{"compound": "PbTl2Ca7N2", "space_group": "Cmmm, orthorhombic", "method": "r2SCAN", "unit cell volume [Å³]": 587.0, "number of formula units Z": 2}
{"compound": "In2IrBa", "space_group": "Cmcm, orthorhombic", "method": "SevenNet-0 (machine-learned potential)", "unit cell volume [Å³]": 430.9, "number of atoms in the cell": 16, "volume per atom [Å³]": 26.93}
{"compound": "PtRuO4", "space_group": "I41md", "method": "LAK", "unit cell volume [Å³]": 265.7, "number of formula units Z": 4}
{"compound": "In2SnTi5O2", "space_group": "I4/mmm, tetragonal", "method": "r2SCAN", "unit cell volume (20 atoms) [Å³]": 320.6}
{"compound": "ZrEuSe3", "space_group": "Pnma, orthorhombic", "method": "PBE+U", "unit cell volume (Z = 4) [Å³]": 521.2}
{"compound": "Pd5BH4", "space_group": "I4/m, tetragonal", "method": "r2SCAN", "unit cell volume (Z = 2) [Å³]": 186.0}
{"compound": "In2ZnS4", "space_group": "I-42m, tetragonal", "method": "r2SCAN", "unit cell volume [Å³]": 340.8, "number of atoms in the cell": 14}
{"compound": "Al3Fe4", "space_group": "I4/mmm, tetragonal", "method": "r2SCAN", "unit cell volume (14 atoms) [Å³]": 178.1}
{"compound": "H2FeSeO5", "space_group": "C2/c, monoclinic", "method": "PBE", "unit cell volume [Å³]": 414.7, "number of atoms in the cell": 36}
{"compound": "Al3Pt", "space_group": "P2/m, monoclinic", "method": "LAK", "unit cell volume (4 atoms) [Å³]": 67.50}
{"compound": "PbB2ZrS6", "space_group": "R-3", "method": "PBEsol", "unit cell volume (hexagonal axes, 30 atoms) [Å³]": 646.9, "volume per atom [Å³]": 21.56}
{"compound": "Ta2SeS", "space_group": "P-6m2, hexagonal", "method": "PBEsol", "unit cell volume [Å³]": 64.23, "number of formula units Z": 1}
{"compound": "GaCsOS", "space_group": "Pmm2, orthorhombic", "method": "PBE", "unit cell volume (4 atoms) [Å³]": 97.36}
{"compound": "GaAl3As4", "space_group": "P-43m, cubic", "method": "GFN1-xTB (tight binding)", "unit cell volume [Å³]": 177.8, "number of formula units Z": 1}
{"compound": "spinel Rh2CuS4", "method": "optB86b-vdW", "unit cell volume [Å³]": 944.2, "number of atoms in the cell": 56}
{"compound": "BiSc", "space_group": "P213, cubic", "method": "PBEsol", "unit cell volume [Å³]": 197.5, "number of atoms in the cell": 8}
{"compound": "GaSb3Se3Te3", "space_group": "Pm, monoclinic", "method": "r2SCAN+rVV10", "unit cell volume (10 atoms) [Å³]": 288.4}
{"compound": "GaIn2RbI4", "space_group": "P2/m, monoclinic", "method": "LDA", "unit cell volume (8 atoms) [Å³]": 302.6}
{"compound": "La4PSbAs2", "space_group": "Cmmm, orthorhombic", "method": "CHGNet 0.3.0 (machine-learned potential)", "unit cell volume [Å³]": 477.1, "number of atoms in the cell": 16}
{"compound": "NbInBa2O6", "space_group": "P4/mmm, tetragonal", "method": "r2SCAN", "unit cell volume (10 atoms) [Å³]": 144.5}
{"compound": "Cd2Hg4STe5", "space_group": "P3m1", "method": "Stillinger-Weber (force field)", "unit cell volume [Å³]": 385.6, "number of formula units Z": 1, "volume per atom [Å³]": 32.14}
{"compound": "InCu", "space_group": "P-6m2, hexagonal", "method": "MACE-MPA-0 (machine-learned potential)", "unit cell volume (2 atoms) [Å³]": 36.97}
{"compound": "InPd4Se8", "space_group": "F-43m, cubic", "method": "r2SCAN", "unit cell volume (Z = 4) [Å³]": 1232}
{"compound": "Ga3CuPt2Mg3", "space_group": "P-62m, hexagonal", "method": "r2SCAN+SOC", "unit cell volume (9 atoms) [Å³]": 146.3}